Simulation summary

formula; space group; theory; result
CoMn; R3̄m; PET-OMat-S (machine-learned potential); unit cell volume (hexagonal axes, 6 atoms) 62.28 Å³
antiperovskite Sr₃SnO; Pm3̄m; vdW-DF2; "unit cell volume 144.8 Å³; number of atoms in the cell 5"